Calculated properties

formula  symmetry  system  functional  result
chalcopyrite InAlAs2  No. 122  -  r2SCANh, of the electrons alone, at long wavelengths  Δn 0.032; RI 3.046
NiV4S8  No. 12  (3 1 -2) surface, terminated by S over S and V, from the bulk band edges  DFT (r2SCAN)  surface electron affinity χ 5.36 eV